Simulation summary

formula; symmetry; case; theory; remark; result; experiment
monoclinic BaIn2As2 (barium indium arsenide); P2/m, #10; -; r2SCAN+rVV10; -; "root-mean-square displacement of Ba along one axis at 298 K 0.111 angstrom; root-mean-square displacement of In along one axis at 298 K 0.104 angstrom; root-mean-square displacement of As along one axis at 298 K 0.097 angstrom"; -
W(PO4)F; C2/c; -; r2SCAN+U; -; "upper limit of the phonon spectrum 1213 1/cm; frequency of the highest longitudinal optical (LO) mode at the Γ point 1197 1/cm; arithmetic mean of the phonon frequencies 463 1/cm; equivalent Debye temperature for the first phonon frequency moment 889 K; widest phononic band gap 327 1/cm; zero-point energy 86.2 meV atom⁻¹"; -
orthorhombic Ca8In2SiN4; Ibam, #72; -; r2SCAN shifted to the HSE06 gap; -; "static refractive index n(0) 4.23; ε_inf 17.9; n at 589 nm 2.75; optical birefringence (λ → ∞) 0.104; Δn(589 nm) 0.700; energy at which direct absorption first reaches 1 per micrometre 0.60 eV"; -
BaSr3Sn2; Pmc21; -; DFT (r2SCAN); -; "root-mean-square displacement of Ba along one axis at 298 K 0.132 angstrom; root-mean-square displacement of Sr along one axis at 298 K 0.133 angstrom; root-mean-square displacement of Sn along one axis at 298 K 0.121 angstrom"; -
Fd-3m MgAl2O4(110) on P-4m2 Ga2AsP(100) [zincblende (110)]; -; -; r2SCAN+rVV10; -; "W_sep 1.16 J/m2; closest atomic contact across the interface 1.93 angstrom; interfacial dipole -1.16 eV"; -
monoclinic Ta2VO6 (tantalum vanadium oxide); C2/m, #12; -; r2SCAN+U; -; "effective electron mass in the b direction 0.64 mₑ; electron effective mass m* parallel to the reciprocal axis a* 2.3 mₑ; me* along c 6.3 mₑ"; -
CeCm(PO4)2; I-4m2; -; r2SCAN+U; -; "modulus of the Ce atomic spin moment with SO coupling 0.94 μB; size of the spin moment μS per curium atom with spin-orbit interaction included 6.33 μB; net spin magnetic moment including spin–orbit interaction 5.84 μB per formula unit"; -
triclinic SeI2Cl; P1, #1; -; r2SCAN+rVV10; -; enthalpy of formation -0.11 eV atom⁻¹; -
tetragonal SiC; P4_2/mnm, #136; -; DFT (r2SCAN); -; "lowest Γ-point phonon frequency excluding acoustic modes (imaginary reported as negative) 156.3 1/cm; directionally averaged lattice thermal conductivity κL at room temperature 427.4 W/(m·K); lattice thermal conductivity perpendicular to the c axis at room temperature 363.8 W/(m·K); lattice thermal conductivity in the c direction at room temperature 554.5 W/(m·K); isotopically pure lattice thermal conductivity κ_pure at room temperature, averaged over x, y and z 466.3 W/(m·K)"; "SiC (6H, P63mc): thermal conductivity 4.9 W/(cm K) (in the basal plane, 298 K), thermal conductivity 273 W/(m K) (single crystal, along c, 300 K, semi-insulating); SiC (phase not stated): thermal conductivity 4.9 W/(cm K) (300 K)"
monoclinic MgVCrCuZnSn; C2/m, #12; -; DFT (r2SCAN); -; "density ρ 6.45 g/cc; energy relative to competing phases 71 meV atom⁻¹; cohesive energy (E_coh) 3.17 eV atom⁻¹; DOS at the Fermi level 0.24 per eV per atom"; -
tetragonal BaCo2Ge2 (barium cobalt germanide); I4/mmm, #139; -; DFT (r2SCAN); -; "C11 125 GPa; C12 10.3 GPa; C13 45.7 GPa; C33 71.8 GPa; C44 45.1 GPa; C66 33.9 GPa"; -
cubic Li2Mg2P3O9N; P2_13, #198; -; DFT (r2SCAN); -; "E above hull 1 meV atom⁻¹; cohesive energy (E_coh) 5.29 eV atom⁻¹; density ρ 2.76 g/cc"; -
35.5ZrO2-32.3TiO2-24.7HfO2-7.5Al2O3 glass (mol%); -; -; r2SCAN+rVV10; "a learned potential made the glass; this method failed its lab check; its conductivities tend to be low"; Allen–Feldman thermal conductivity κAF at T = 600 K 1.17 W/(m·K); -
BaBi3; Pm-3m; (311) surface; r2SCAN+rVV10; -; E_surf 0.55 J/m2; -
tetragonal K3MgCl5 (potassium magnesium chloride); I4/mcm, #140; -; r2SCAN+rVV10 shifted to the HSE06 gap; -; "static refractive index n(0) 1.60; ε_inf 2.56; n at 589 nm 1.62; optical birefringence (λ → ∞) 0.003; Δn(589 nm) 0.003; Abbe value 50"; -
orthorhombic VW3CN3; Amm2, #38; -; MACE-MPA-0 (machine-learned potential); -; lowest Γ-point phonon frequency excluding acoustic modes (imaginary reported as negative) 116.6 1/cm; -